DFT results

formula & space group & functional & result \\
\hline
Ag₃Mg₂SnS₆ & C2/m, monoclinic & r2SCAN meta-GGA & unscreened intraband plasma energy 2.47 eV; lowest of the three principal unscreened plasma energies 2.12 eV; lowest bulk plasmon energy 17.46 eV; percentage of solar radiation absorbed by an opaque slab 73 %; T_lum (film thickness 10 nm) 67 %; hyperbolic spectral bandwidth Δ(ħω) 0.15 eV \\
TiRu4Si3 & Pmmm & r2SCAN meta-GGA & unscreened intraband plasma energy 2.49 eV; lowest of the three principal unscreened plasma energies 1.66 eV; percentage of solar radiation absorbed by an opaque slab 51 %; T_lum (film thickness 10 nm) 21 %; hyperbolic spectral bandwidth Δ(ħω) 0.19 eV; mean ε2 over 800–2500 nm (interband only, no Drude term) 16 \\
Ta6WAl & Pm-3 & r2SCAN meta-GGA & unscreened intraband plasma energy 3.15 eV; lowest bulk plasmon energy 21.53 eV; negative of the ratio of the real to the imaginary part of the permittivity at 633 nm 0.26; percentage of solar radiation absorbed by an opaque slab 35 %; T_lum (film thickness 10 nm) 19 %; mean ε2 over 800–2500 nm (interband only, no Drude term) 68 \\
TaRuRhZn & F-43m, cubic & r2SCAN meta-GGA & unscreened intraband plasma energy 1.85 eV; lowest bulk plasmon energy 15.87 eV; percentage of solar radiation absorbed by an opaque slab 46 %; T_lum (film thickness 10 nm) 20 %; mean ε2 over 800–2500 nm (interband only, no Drude term) 31 \\